Computed values

| formula | symmetry | system | experiment | functional | remark | result |
|---|---|---|---|---|---|---|
| Sc₂C (discandium carbide) | Fd3̄m, no. 227 | - | - | PBEsol | - | V/N 17 Å3/atom |
| Bi₄SnLa₂ | I4/mmm, no. 139 | - | - | r²SCAN+rVV10 | - | EF-referenced center of mass of the occupied Sn 5p partial DOS -2.61 eV; Bi 6s PDOS per atom integrated over occupied states 1.7; EF-referenced center of mass of the occupied Bi 6s partial DOS -10.88 eV; Bi 6p PDOS per atom integrated over occupied states 3.2; EF-referenced center of mass of the occupied Bi 6p partial DOS -2.49 eV |
| Ni₄Pt₃(112̄0) surface | R3̄m, no. 166 | film thickness 5.3 Å | - | MEAM (force field) | - | surface energy 1.9 J/m² |
| BeAs₂ | C2/c, no. 15 | - | - | r2SCAN | - | shear modulus 58.6 GPa; Young's modulus 140 GPa; Poisson's ratio ν 0.20; density 4.65 g/cc; bulk modulus 76.7 GPa; A^U 0.26 |
| PtRh₂Mg₂Sc₅ | P4/mbm, no. 127 | - | - | r2SCAN | - | resistivity × MFP, worst axis 25.6 ×10⁻¹⁶ Ω m² |
| Sr₂Sb₂O₂Te₃ | C2/m, no. 12 | valence-band holes | - | r²SCAN + spin-orbit coupling | The undoped crystal's own electrons and holes change the coefficient by 10 μV/K or more up to 10¹⁹ per cm³ at 600 K and up to 10¹⁹ at 900 K, and the second set's often at heavier doping and lower temperature too. Those values hang on the gap, and on giving electrons and holes the same relaxation time. r2SCAN usually makes a gap too narrow. HSE06 gives these bands a gap of 0.53 eV | maximum power factor divided by relaxation time at 300 K 6.4 ×10¹⁰ W/(m K² s) |
| Rh2SbAs | Pmn21 | - | - | r2SCAN | - | shear modulus 60.7 GPa; Young's modulus 162 GPa; Poisson's ratio ν 0.33; density 9.77 g/cc; bulk modulus 158 GPa; A^U 0.54 |
| Nb₃Si(100) (P4₂/n) on a BaTe(100) (Fm3̄m) substrate | - | - | - | r²SCAN+rVV10 | this method failed a lab check: work of separation | ideal work of separation 1.46 J/m² |
| 2H-molybdenum disulfide | P6₃/mmc, no. 194 | Ti-vacancy pair (Ti_Mo–V_Mo) | - | HSE06 | shallow levels aren't counted | highest stable q 0 e |
| C₁₆H₁₄CdN₄O₂Se₂ | P2₁/c, no. 14 | - | - | r²SCAN+rVV10 | - | shortest C–H bond length 1.08 Å; shortest C–N bond length 1.17 Å; shortest C–O bond length 1.22 Å; C–C nearest-neighbor distance 1.38 Å; shortest C–Se bond length 1.79 Å; shortest Cd–N bond length 2.32 Å |
| Ni5GeP2 | Immm | - | - | r2SCAN | - | ħω_p (intraband, unscreened) 4.70 eV; unscreened plasma energy (minimum over polarisation directions) 4.31 eV; lowest-energy plasmon 20.36 eV; plasmonic quality factor −ε1/ε2 at 633 nm 0.23; solar absorptance of an opaque sample 38 %; VLT (10 nm film) 30 % |
| NbNaO₂ | P6₃/mmc, no. 194 | 600 K | - | r2SCAN | - | phononic part of the thermal conductivity 13 W/m·K; κL (isotopically pure) 13 W/m·K; lattice thermal conductivity κL for 100 nm grains 10 W/m·K; thermal diffusivity α (lattice only) 3.7 mm²/s; CV per unit volume 3.54 MJ/(m³ K); anharmonic linewidth/frequency (heat-capacity-weighted, %) 2.0 |
| hexagonal gallium(II) sulfide | - | - | electronic permittivity 6.7 (hexagonal, in the basal plane), refractive index 2.715 (at 633 nm) | HSE06 | - | electronic contribution to the dielectric constant 5.75; optical index n 2.40; optical anisotropy Δn 0.327; optical reflectivity at photon energies below Eg 0.169; clamped-ion polarisability 6.30 Å³ per formula unit |
| MoN₂ (molybdenum dinitride) | P6₃/mmc, no. 194 | - | - | r²SCAN + spin-orbit coupling | The undoped crystal's own electrons and holes change the coefficient by 10 μV/K or more up to 10¹⁸ per cm³ at 900 K, and the second set's often at heavier doping and lower temperature too. Those values hang on the gap, and on giving electrons and holes the same relaxation time. r2SCAN usually makes a gap too narrow. HSE06 gives these bands a gap of 1.50 eV | S_undoped(600 K) with DOS scattering 856 μV K⁻¹; S_undoped(900 K) with DOS scattering 589 μV K⁻¹ |
| Al₂GaSc₃N₆ | P3m1, no. 156 | - | - | r²SCAN+SOC | - | heat of formation -1.5 eV per atom |
| BaGeS₃ | P2₁/c, no. 14 | - | - | r²SCAN+rVV10 | - | elastic constant C46 0.8 GPa |
| wurtzite gallium nitride | - | bands: hse06, direction: fastest, kelvin: 300, field: 100, length: 50 | - | ensemble Monte Carlo (on r²SCAN's valleys corrected by HSE06) | - | transient electron drift velocity averaged over the initial 50 nm at 100 kV/cm 2.34 10⁷ cm/s; electron drift mobility in the field direction from Monte Carlo simulation 2300 cm²/(V s) |
| SnIn₂Br₆ | R3, no. 146 | - | - | HSE06 | - | computed lowest direct bandgap 3.22 eV; computed Eg (with SOC) 2.67 eV; computed smallest direct gap including spin–orbit coupling (SOC) 3.20 eV |
| Ba2Zn2Ge | C2/c | - | - | PBEsol | - | isotropic Poisson ratio (VRH) 0.343; speed of sound (longitudinal, polycrystalline) 2.849 km s⁻¹; transverse elastic wave velocity in the polycrystal 1.394 km s⁻¹; Debye temperature from elastic wave velocities 154.8 K |
| BiRe2O6 | C2/c | - | - | r2SCAN | - | DOS at EF 0.25 per eV per atom |
| SnAu₂BaS₄ | C222₁, no. 20 | substitutional N impurity at the S site, crystallographic site 8c, frac. coords. [0.22, 0.32, 0.01] | - | r²SCAN+rVV10 with HSE06 band edges | further charges may be stable | unpaired-spin count for q = 0 1; unpaired-spin count for q = -1 0.00 |
| Rh₃Sc₅ | P6₃/mcm, no. 193 | - | - | r2SCAN | - | scandium 3d density of states at the Fermi energy per eV per scandium atom 1.07; rhodium 4d density of states at the Fermi energy per eV per rhodium atom 0.28 |
| ZnCu₃ | I4/mmm, no. 139 | - | - | r2SCAN | - | average Cu Bader charge -0.08 e; average Zn Bader charge 0.23 e |
| RhCoLa₂N | P4/mmm, no. 123 | - | - | r2SCAN | - | Rh 4d PDOS per atom integrated over occupied states 8.4; EF-referenced center of mass of the occupied Rh 4d partial DOS -1.92 eV; N 2p PDOS per atom integrated over occupied states 4.1; EF-referenced center of mass of the occupied N 2p partial DOS -4.09 eV |
| NpPd₂Cs₂Te₄ | C2/m, no. 12 | - | - | r²SCAN+rVV10 | - | magnetization M 0.3 Bohr magnetons per atom |
| Gd₂CCl(101̄4) surface | R3̄m, no. 166 | outermost layer Gd, subsurface CCl | - | r2SCAN | - | on-site magnetic moment μ of the outermost Gd atoms 7.00 Bohr magnetons |
| Y3Ir2Ga | P4/mmm | - | - | r2SCAN | - | yttrium 4d density of states at the Fermi energy per eV per yttrium atom 0.26; iridium 5d density of states at the Fermi energy per eV per iridium atom 0.54; gallium 4s density of states at the Fermi energy per eV per gallium atom 0.043; gallium 4p density of states at the Fermi energy per eV per gallium atom 0.30 |
| Ca2ScS3 | P-3m1 | on the lattice of Ca2YS3 | - | WC | - | DOS near EF (about ±0.2 eV) 0.318 states/eV per atom |
| AgGaSO5 | C2/c | - | - | r2SCAN | - | lowest zone-centre optic mode frequency (negative when imaginary) 40.61 1/cm; ε∞ (isotropic average) 3.340; long-wavelength refractive index n∞ averaged over polarisation directions 1.827 |
| Ga₄Zn₂Ca | C2/m, no. 12 | - | - | r2SCAN | - | real part ε1 of the complex permittivity for 633 nm light -6.9; absorptive part ε2 of the complex permittivity for 633 nm light 36 |
| ordered Sr₀.₂₅Ca₀.₇₅Te | Cmmm, no. 65 | - | - | r²SCAN + spin-orbit coupling | - | Seebeck coefficient α at 900 K without doping -237 μV K⁻¹ |
| GaVMn₂ | P4/mmm, no. 123 | - | - | r2SCAN | - | Mn 3d PDOS per atom integrated over occupied states 5.7; EF-referenced center of mass of the occupied Mn 3d partial DOS -2.88 eV; V 3d PDOS per atom integrated over occupied states 3.9; EF-referenced center of mass of the occupied V 3d partial DOS -2.20 eV; Ga 4s PDOS per atom integrated over occupied states 1.2; EF-referenced center of mass of the occupied Ga 4s partial DOS -7.56 eV |